Simulation summary

Q: What does DFT-r2SCAN give for Li2V8Au3H7 in I-4m2?
A: The states at Fermi level is 0.25 per eV per atom.

Q: What does DFT-r2SCAN give for tetragonal Tl3Fe4F13 in I4/mmm?
A: The states at Fermi level is 0.815 per eV per atom.

Q: What does DFT-r2SCAN give for rhombohedral ScRh3H2 in R3m?
A: The states at Fermi level is 0.50 per eV per atom.